Simulation summary

## rhombohedral Ga7P2Bi4Sb [R3m]
PET-OMAD-S (machine-learned potential) results
unit-cell volume (hexagonal axes): 1159 Å³
number of formula units Z: 3

## tetragonal EuAu2Cl8 [I422]
r2SCAN+rVV10 results
unit-cell volume (Z = 2): 562.5 Å³
volume per atom: 25.57 Å³

## tetragonal Y4Sc [I4/m]
PET-MAD-S 1.6 (machine-learned potential) results
unit-cell volume: 315.0 Å³
number of atoms in the cell: 10

## ScZr2Al [I4/mmm]
r2SCAN meta-GGA results
unit-cell volume: 168.9 Å³
number of formula units Z: 2
volume per atom: 21.11 Å³

## rhombohedral CaMgS2 [R-3m]
PET-MAD-S 1.6 (machine-learned potential) results
unit-cell volume (hexagonal axes): 243.2 Å³
number of atoms in the cell: 12

## hexagonal tungsten disulfide (WS2) [P63/mmc]
DFT-LDA results
unit-cell volume: 102.5 Å³
number of atoms in the cell: 6

## CoRh2Pt3 [P21/m]
r2SCAN meta-GGA results
unit-cell volume (Z = 2): 171.2 Å³

## triclinic HfTaSeTe3 [P1]
rVV10 results
unit-cell volume: 170.2 Å³
number of atoms in the cell: 6